First-principles data

At the r2SCAN meta-GGA level, Ca$_3$Ni$_7$Cu$_2$ intermetallic [R$\bar{3}$m, No. 166] shows a magnetic moment of 0.12 μB per atom.

According to r2SCAN meta-GGA, W$_2$CrIr$_9$ intermetallic [P4/mmm, No. 123] has a nearest neighbours (W–Ir) of 2.66 Å, a nearest neighbours (Ir–Ir) of 2.72 Å and a nearest neighbours (Cr–Ir) of 2.73 Å.

At the r2SCAN meta-GGA level, PtZnGa intermetallic [P4$_2$/mmc, No. 131] shows a states at the Fermi level of 0.37 per eV per atom.

According to r2SCAN meta-GGA, RbHoO$_2$ (rubidium holmium oxide) [R$\bar{3}$m, No. 166] has a static dielectric constant of 14.4.

At the r2SCAN meta-GGA level, K$_3$PaF$_7$ (potassium protactinium fluoride) [Cm, No. 8] shows a sizes of spin moments (with spin-orbit coupling, Pa) of 0.72 μB and a net spin moment (with spin-orbit coupling) of 0.94 μB per formula unit.

According to HSE06 hybrid DFT, Hf$_5$Ru$_3$ intermetallic [P4/mmm, No. 123] has a volume of 18.1 Å³ per atom.

According to r2SCAN+U, K2NiO2 [I4/mmm] has a magnetic moment of 0.00 μB per atom.

At the r2SCAN meta-GGA level, Mg$_2$AlSbO$_6$ [R3, No. 146] (remark: signs depend on the cell's orientation) shows an electrons' part of the Pockels coefficient (r13) of 0.00 pm/V, an electrons' part of the Pockels coefficient (r33) of 0.55 pm/V, an electrons' part of the Pockels coefficient (r22) of -0.34 pm/V, an electrons' part of the Pockels coefficient (r11) of -0.22 pm/V, an electrons' part of the Pockels coefficient (r41) of 0.00 pm/V and an electrons' part of the Pockels coefficient (r51) of 0.00 pm/V.

At the r2SCAN meta-GGA level, Sc$_4$RhAg intermetallic [F$\bar{4}$3m, No. 216] shows a volume of 20.6 Å³ per atom.

At the r2SCAN meta-GGA level, In$_3$Ga$_2$Sn$_3$ intermetallic [P$\bar{1}$, No. 2] shows a plasma frequency of 6.56 eV, a rms Fermi velocity of 10.0 ×10⁵ m/s, a resistivity times mean free path of 12.3 ×10⁻¹⁶ Ω m², a lowest plasma frequency of 5.64 eV, a highest plasma frequency of 7.43 eV and a resistivity times mean free path along best axis of 10.1 ×10⁻¹⁶ Ω m².

At the r2SCAN meta-GGA level, LaAg$_2$PuO$_2$Te$_2$ [P4mm, No. 99] shows an electron density of states mass of 10 m_e, an effective density of conduction states at 300 K of 8.2e+20 per cm³, a distance to the next conduction band of its spin of 0.00 eV, a hole mass of 17 m_e, a hole density of states mass of 7.1 m_e and an effective density of valence states at 300 K of 4.8e+20 per cm³.

According to r2SCAN meta-GGA, Hf$_2$AlC (hafnium aluminum carbide) [R$\bar{3}$m, No. 166] has a formation energy of -0.73 eV per atom.

According to r2SCAN+rVV10, Ce6PaS12 [R-3] has an electrons per atom (filled shells, Ce 5d) of 1.8, an electrons per atom (filled shells, Ce 4f) of 1.1, an electrons per atom (filled shells, Pa 6d) of 2.7, an electrons per atom (filled shells, Pa 5f) of 1.6 and a band centre from the Fermi level (filled shells, Pa 5f) of -2.34 eV.

At the r2SCAN meta-GGA level, Hf$_2$CoCu intermetallic [Fm$\bar{3}$m, No. 225] shows a volume of 16.3 Å³ per atom.

At the BEEF-vdW level, Pb$_7$Si$_3$ (lead silicide) [R3m, No. 160] shows a formation energy of 0.42 eV per atom.

According to r2SCAN meta-GGA, Ta2PdAl3 [P63/mmc] has a shear modulus of 116 GPa, a Young's modulus of 287 GPa, a Poisson ratio of 0.24, a density of 9.88 g/cm³, a hydrostatic bulk modulus of 181 GPa and a universal anisotropy index of 0.02.

At the r2SCAN with HSE06 band edges level, oxygen-site nitrogen in Mg$_3$Nb$_6$O$_{11}$ (magnesium niobium oxide) [P$\bar{3}$m1, No. 164] (3f position, fractional coordinates 0.5, 0, 0.5, optimal growth conditions for forming this defect) (remark: further charges may be stable) shows a formation energy with Fermi level in mid gap of 0.68 eV.

At the r2SCAN meta-GGA level, Lu$_2$Mn$_{12}$P$_7$ (lutetium manganese phosphide) [P$\bar{6}$, No. 174] shows a mean Bader charge (Lu) of 1.66 e, a mean Bader charge (Mn) of 0.57 e and a mean Bader charge (P) of -1.45 e.

According to HISS+SOC, the (100) surface of KGeNO [Pca21] (11.5 Å film) has a calculated smallest direct gap of 4.407 eV.

According to r2SCAN meta-GGA, ScTiN2 [Fd-3m] (spin-orbit: if heavy) has a resistivity at 300 K of a square wire 8 nm wide in r2SCAN, with any correction for spin-orbit coupling of 28.3 μΩ cm.

At the r2SCAN meta-GGA level, Ca$_3$Au$_4$Al$_7$ intermetallic [C2/m, No. 12] shows an elastic constant (C46) of -3.1 GPa.

At the r2SCAN meta-GGA level, K$_2$ThS$_3$ (potassium thorium sulfide) [C2/m, No. 12] shows a volume of 29.1 Å³ per atom.

At the DFT (PBEsol) level, Be$_2$ZnHgS$_4$ (beryllium zinc mercury sulfide) [P$\bar{4}$2m, No. 111] ((001)-plane biaxial strain: +1%) shows a lowest optical phonon at the zone centre (negative if imaginary) of 64.58 cm⁻¹, a mean electronic relative permittivity of 6.586, a long-wavelength refractive index (mean over directions) of 2.566 and a birefringence (extraordinary less ordinary index) of 0.043.

According to r2SCAN meta-GGA, RaSi$_7$N$_{10}$ [Pc, No. 7] has a volume of 11.9 Å³ per atom.

According to r2SCAN+rVV10 with HSE06 band edges, rhombohedral SbI$_3$ (10$\bar{1}$1) covered by orthorhombic ZnSiN$_2$ (010) has a valence offset (film less substrate) of -0.484 eV and a conduction offset (film less substrate) of 2.21 eV.

According to r2SCAN meta-GGA, Hf$_6$PdBi$_2$ intermetallic [P$\bar{6}$2m, No. 189] (remark: metallic, and in good metals electrons carry most of the heat) has a bulk over shear modulus of 2.00, a longitudinal sound speed of 3.91 km/s, a transverse sound speed of 2.14 km/s, a mean sound speed of 2.39 km/s, a Debye temperature of 254 K and a minimum lattice thermal conductivity of 0.58 W/(m K).

According to DFT (PBEsol), Pb$_4$ZnS$_4$Se [R3m, No. 160] (remark: doubtful) has a mean electronic relative permittivity of 7.953 and a long-wavelength refractive index (mean over directions) of 2.820.

At the optB88-vdW level, Nb$_3$Se$_2$Te$_4$ [P3m1, No. 156] shows a density of states within about 0.2 eV of the Fermi level of 1.071 states/eV per atom.

At the DFT (PBEsol) level, PdPbI$_6$ (palladium lead iodide) [R$\bar{3}$m, No. 166] ((0001)-plane biaxial strain: +1.5%) shows a volume of 40.8 Å³ per atom.

At the r2SCAN meta-GGA level, Y$_4$Ru$_2$Au intermetallic [R$\bar{3}$m, No. 166] shows a plasma frequency of 3.18 eV, a rms Fermi velocity of 4.16 ×10⁵ m/s, a resistivity times mean free path of 21.0 ×10⁻¹⁶ Ω m², a lowest plasma frequency of 2.92 eV, a highest plasma frequency of 3.30 eV and a resistivity times mean free path along best axis of 19.8 ×10⁻¹⁶ Ω m².

According to PET-OMAD-S (machine-learned potential), zincblende MgTe has a shear modulus (Hill average) of 8.98 GPa, a Young's modulus (Hill average) of 25.08 GPa, an elastic constant C11 of 46.70 GPa, an elastic constant C12 of 37.42 GPa, an elastic constant C44 of 13.94 GPa and a Poisson's ratio (Hill average) of 0.397.

According to r2SCAN meta-GGA, MgZr$_2$Se$_4$ (magnesium zirconium selenide) [P2/m, No. 10] has a bulk modulus of 62 GPa.